Calculated properties

Within r²SCAN, La3Sn [Pm-3m] is found to have a n(Sn 5p) per atom summed over filled states of 2.9 and a normalized first moment of the occupied Sn 5p projected density of states about E_F of -1.86 eV.

tetragonal AcPSe [I4mm] was studied in r2SCAN+rVV10, where its n(Ac 6d) per atom summed over filled states equals 1.9, its n(Ac 5f) per atom summed over filled states equals 0.4, its occupied Ac 5f band center relative to the valence band maximum equals -2.63 eV, its n(P 3p) per atom summed over filled states equals 3.5, its n(Se 4p) per atom summed over filled states equals 4.5 and its occupied Se 4p band center relative to the valence band maximum equals -2.55 eV.

monoclinic disodium trisulfide (Na₂S₃) [C2/c] was studied in r²SCAN, where its n(S 3p) per atom summed over filled states equals 4.6 and its occupied S 3p band center relative to the valence band maximum equals -3.38 eV.

Within r²SCAN, tetragonal Al₂PdIr₂CrTi₂ [P-4m2] is found to have a n(Ti 3d) per atom summed over filled states of 2.8, a normalized first moment of the occupied Ti 3d projected density of states about E_F of -2.73 eV, a n(Cr 3d) per atom summed over filled states of 5.2, a normalized first moment of the occupied Cr 3d projected density of states about E_F of -2.06 eV, a n(Ir 5d) per atom summed over filled states of 8.0 and a normalized first moment of the occupied Ir 5d projected density of states about E_F of -3.68 eV.

orthorhombic K₂NaScBi₂ intermetallic [Ibam] was studied in r2SCAN+rVV10, where its n(K 3p) per atom summed over filled states equals 6.0, its occupied K 3p band center relative to the valence band maximum equals -14.78 eV, its n(Sc 3d) per atom summed over filled states equals 1.6, its occupied Sc 3d band center relative to the valence band maximum equals -1.12 eV, its n(Bi 6s) per atom summed over filled states equals 1.8 and its occupied Bi 6s band center relative to the valence band maximum equals -9.83 eV.

tetragonal Rh₂PtIn intermetallic [I4/mmm] was studied in r²SCAN, where its n(Rh 4d) per atom summed over filled states equals 8.3, its normalized first moment of the occupied Rh 4d projected density of states about E_F equals -2.36 eV, its n(Pt 5d) per atom summed over filled states equals 8.9, its normalized first moment of the occupied Pt 5d projected density of states about E_F equals -3.51 eV, its n(In 5s) per atom summed over filled states equals 1.1 and its normalized first moment of the occupied In 5s projected density of states about E_F equals -6.62 eV.

Within r²SCAN, Ba6Ir2In [Immm] is found to have a n(Ba 5p) per atom summed over filled states of 6.0, a normalized first moment of the occupied Ba 5p projected density of states about E_F of -14.06 eV, a n(Ir 5d) per atom summed over filled states of 8.7, a normalized first moment of the occupied Ir 5d projected density of states about E_F of -1.85 eV, a n(In 5s) per atom summed over filled states of 1.7 and a normalized first moment of the occupied In 5s projected density of states about E_F of -4.87 eV.

Within r2SCAN+rVV10, triclinic C₃₀H₂₄N₄O₂ [P1] is found to have a n(N 2p) per atom summed over filled states of 3.3 and an occupied N 2p band center relative to the valence band maximum of -5.11 eV.

Within r2SCAN+rVV10, monoclinic BaAcAlS₄ (barium actinium aluminum sulfide) [P2₁/m] is found to have a n(S 3p) per atom summed over filled states of 4.9 and an occupied S 3p band center relative to the valence band maximum of -1.92 eV.

orthorhombic LiAgHgBr₄ (lithium silver mercury bromide) [Imma] was studied in r2SCAN+rVV10, where its n(Ag 4d) per atom summed over filled states equals 9.9, its occupied Ag 4d band center relative to the valence band maximum equals -2.14 eV, its n(Hg 5d) per atom summed over filled states equals 10, its occupied Hg 5d band center relative to the valence band maximum equals -6.38 eV, its n(Br 4p) per atom summed over filled states equals 5.6 and its occupied Br 4p band center relative to the valence band maximum equals -2.39 eV.

Within r²SCAN, La2Pt4SnGe3 [P-4m2] is found to have a n(Sn 5s) per atom summed over filled states of 1.3, a normalized first moment of the occupied Sn 5s projected density of states about E_F of -8.02 eV, a n(Sn 5p) per atom summed over filled states of 2.6, a normalized first moment of the occupied Sn 5p projected density of states about E_F of -3.71 eV, a n(Ge 4s) per atom summed over filled states of 1.4 and a normalized first moment of the occupied Ge 4s projected density of states about E_F of -9.16 eV.

hexagonal La₃FeBi intermetallic [P6₃/mmc] was studied in r2SCAN+rVV10, where its n(La 5d) per atom summed over filled states equals 2.3, its normalized first moment of the occupied La 5d projected density of states about E_F equals -1.83 eV, its n(La 4f) per atom summed over filled states equals 0.2, its normalized first moment of the occupied La 4f projected density of states about E_F equals -1.32 eV, its n(Fe 3d) per atom summed over filled states equals 6.9 and its normalized first moment of the occupied Fe 3d projected density of states about E_F equals -1.51 eV.

Within r²SCAN, hexagonal Hf₄C₂AsTe [P-6m2] is found to have a n(Hf 5d) per atom summed over filled states of 3.0, a n(C 2p) per atom summed over filled states of 3.4, a normalized first moment of the occupied C 2p projected density of states about E_F of -3.49 eV, a n(As 4s) per atom summed over filled states of 1.5, a normalized first moment of the occupied As 4s projected density of states about E_F of -11.08 eV and a n(As 4p) per atom summed over filled states of 3.8.

monoclinic Hg₂Ag₂Te₃O₁₂ [P2₁/c] was studied in r²SCAN, where its n(Te 5p) per atom summed over filled states equals 1.3, its occupied Te 5p band center relative to the valence band maximum equals -6.57 eV, its n(O 2p) per atom summed over filled states equals 5.0 and its occupied O 2p band center relative to the valence band maximum equals -3.59 eV.

orthorhombic Ba₃TeSe₂ [Immm] was studied in r2SCAN+rVV10, where its n(Se 4p) per atom summed over filled states equals 5.5 and its occupied Se 4p band center relative to the valence band maximum equals -1.06 eV.

Within r2SCAN+rVV10, C8H12N2O8Zn [P21/c] is found to have a n(C 2p) per atom summed over filled states of 2.3, an occupied C 2p band center relative to the valence band maximum of -5.94 eV, a n(O 2p) per atom summed over filled states of 4.9 and an occupied O 2p band center relative to the valence band maximum of -4.69 eV.

orthorhombic Ba₄AgGe₃ (barium silver germanide) [Pmm2] was studied in r²SCAN, where its n(Ge 4p) per atom summed over filled states equals 3.7 and its normalized first moment of the occupied Ge 4p projected density of states about E_F equals -1.64 eV.

hexagonal MgMoB₄ (magnesium molybdenum boride) [P6/mmm] was studied in r²SCAN, where its n(Mo 4d) per atom summed over filled states equals 5.0, its normalized first moment of the occupied Mo 4d projected density of states about E_F equals -4.10 eV, its n(B 2p) per atom summed over filled states equals 2.7 and its normalized first moment of the occupied B 2p projected density of states about E_F equals -5.37 eV.

orthorhombic MnNiAl₁₂ intermetallic [Amm2] was studied in r²SCAN, where its n(Mn 3d) per atom summed over filled states equals 6.2, its normalized first moment of the occupied Mn 3d projected density of states about E_F equals -2.14 eV, its n(Ni 3d) per atom summed over filled states equals 8.9, its normalized first moment of the occupied Ni 3d projected density of states about E_F equals -3.14 eV, its n(Al 3p) per atom summed over filled states equals 2.1 and its normalized first moment of the occupied Al 3p projected density of states about E_F equals -4.59 eV.

hexagonal SmRhIn intermetallic [P-62m] was studied in r²SCAN, where its n(In 5p) per atom summed over filled states equals 2.0 and its normalized first moment of the occupied In 5p projected density of states about E_F equals -2.47 eV.

Within r2SCAN+rVV10, monoclinic Rb₃PrTb₂Te₆ (rubidium praseodymium terbium telluride) [C2/m] is found to have a n(Rb 4p) per atom summed over filled states of 6.0, an occupied Rb 4p band center relative to the valence band maximum of -11.11 eV, a n(Pr 5d) per atom summed over filled states of 1.9, a n(Tb 5d) per atom summed over filled states of 1.8, a n(Te 5s) per atom summed over filled states of 1.7 and an occupied Te 5s band center relative to the valence band maximum of -9.98 eV.

Within r²SCAN, monoclinic La₂Mg₃Ni₂Al intermetallic [Cm] is found to have a n(La 5d) per atom summed over filled states of 2.7, a normalized first moment of the occupied La 5d projected density of states about E_F of -1.94 eV, a n(La 4f) per atom summed over filled states of 0.2, a normalized first moment of the occupied La 4f projected density of states about E_F of -1.35 eV, a n(Ni 3d) per atom summed over filled states of 9.0 and a normalized first moment of the occupied Ni 3d projected density of states about E_F of -1.83 eV.

Within r2SCAN+U, trigonal Rb₃Cu₂NiCl₉ (rubidium copper nickel chloride) [P-3m1] is found to have a n(Rb 4p) per atom summed over filled states of 6.0, a normalized first moment of the occupied Rb 4p projected density of states about E_F of -8.83 eV, a n(Cu 3d) per atom summed over filled states of 9.5, a normalized first moment of the occupied Cu 3d projected density of states about E_F of -2.96 eV, a n(Ni 3d) per atom summed over filled states of 8.3 and a normalized first moment of the occupied Ni 3d projected density of states about E_F of -3.61 eV.

Within r2SCAN+U, triclinic Rb₂TlNp₂O₇ (rubidium thallium neptunium oxide) [P-1] is found to have a n(Rb 4p) per atom summed over filled states of 5.9, an occupied Rb 4p band center relative to the valence band maximum of -10.16 eV, a n(Tl 6s) per atom summed over filled states of 1.8, an occupied Tl 6s band center relative to the valence band maximum of -3.33 eV, a n(Tl 6p) per atom summed over filled states of 0.5 and an occupied Tl 6p band center relative to the valence band maximum of -3.30 eV.